Calculated properties

- Mg2SnSiN4 (space group I-4): Kwant, on bands from HSE06 with spin-orbit coupling (remark: for an indirect gap, without phonons) tunnelling current at a reverse bias of 0.3 V -4.4 log₁₀ of A/cm²